DFT results

crystal; space group; method; result
monoclinic Ca3Pd4Bi2; C2/m, monoclinic; DFT-PBEsol; cell volume (18 atoms) 414.3 Å³
rhombohedral Nb3Ta2Mo2; R-3m, rhombohedral; DFT-PBEsol; volume of the conventional unit cell (hexagonal axes, Z = 3) 353.1 Å³
BeZn2S3; P3m1; r²SCAN0; "unit cell volume 106.9 Å³; number of atoms in the cell 6; volume per atom 17.82 Å³"
β-cristobalite SiO2; I-42d, tetragonal; non-SCC DFTB (tight binding); unit cell volume (Z = 4) 169.0 Å³
AgInTe2; I-42d; r²SCAN+rVV10; unit cell volume (Z = 4) 535.0 Å³
tetragonal AgCu; P4/nmm, tetragonal; PET-OMat-S (machine-learned potential); "cell volume V (Z = 2) 59.24 Å³; volume per atom 14.81 Å³"
orthorhombic MgPb3S3Se; Pmmm, orthorhombic; DFT-r2SCAN; "cell volume V 203.2 Å³; number of formula units Z 1"
trigonal RbPbTlBr6; P312, trigonal; SevenNet-l3i5+D3(BJ) (machine-learned potential); "unit cell volume 344.6 Å³; number of atoms in the cell 9"
ScGa2AlSe6; R3; DFT-PBE; unit cell volume (hexagonal axes, 30 atoms) 679.6 Å³
La3RhAl3Sn2; P-62m; DFT (LDA); volume of the unit cell (Z = 1) 210.9 Å³
tetragonal SrLa3Zn2; P4/mmm, tetragonal; DFT-r2SCAN; "cell volume 198.4 Å³; number of formula units Z 1; volume per atom 33.07 Å³"
orthorhombic SrLaCuN2; Cmmm, orthorhombic; DFT-r2SCAN; conventional cell volume (Z = 4) 356.0 Å³
NaLa2Cu3O6; P4/mmm; DFT-HSE06; "volume of the conventional unit cell 168.4 Å³; number of atoms in the cell 12; volume per atom 14.03 Å³"
orthorhombic Ag3P; Pmmn, orthorhombic; DFT-r2SCAN; cell volume V (8 atoms) 136.0 Å³
Co3In; Cmcm; DFT-r2SCAN; "volume of the conventional unit cell 216.8 Å³; number of atoms in the cell 16"
monoclinic BaPbO2; C2/c, monoclinic; r²SCAN+rVV10; cell volume (16 atoms) 312.6 Å³
rhombohedral Hg4Cd3Se2Te5; R3m, rhombohedral; PET-OMat-S (machine-learned potential); "unit-cell volume (hexagonal axes) 1464 Å³; number of atoms in the cell 42; volume per atom 34.87 Å³"
monoclinic Bi12NiO20; C2, monoclinic; r²SCAN+U; cell volume (Z = 2) 1055 Å³
monoclinic Mg15Rh3CuHg2; C2/m, monoclinic; PET-OMAD-S (machine-learned potential); unit-cell volume (42 atoms) 819.3 Å³
trigonal W3MoS3Se5; P3m1, trigonal; r²SCAN+D3(BJ); "cell volume V 234.1 Å³; number of atoms in the cell 12"
MnPt4Zn3; Pmmm; DFT-r2SCAN; cell volume (8 atoms) 114.8 Å³
HgZn3SeTe3; Pmm2; DFT-PBEsol; "volume of the unit cell 223.0 Å³; number of atoms in the cell 8"
tetragonal CaRu4B4; P42/n, tetragonal; DFT-r2SCAN; "unit cell volume 221.8 Å³; number of formula units Z 2; volume per atom 12.32 Å³"
cubic TlAt; Fm-3m, cubic; DFT-r2SCAN; unit cell volume (8 atoms) 367.3 Å³